Simulation summary

r²SCAN predicts that Mg2VSbO6 (space group R3) has a formation energy from the elements of -2.43 eV atom⁻¹.

r²SCAN gives Zr2NbAl (space group Cmcm) a cell volume per atom of 19.8 A^3/atom.

r²SCAN predicts that BaTe2 (space group I4/mcm) has a net magnetic moment μ of 0.00 Bohr magnetons per atom.

HSE06 + SOC predicts that conduction-band electrons in LiLa₄CuO₈ (space group Cmmm) has a S (300 K, doping 1e+18 cm⁻³) of -667 uV/K, a S (300 K, doping 1e+19 cm⁻³) of -469 uV/K, a S (300 K, doping 1e+20 cm⁻³) of -270 uV/K and a S (300 K, doping 1e+21 cm⁻³) of -82 uV/K.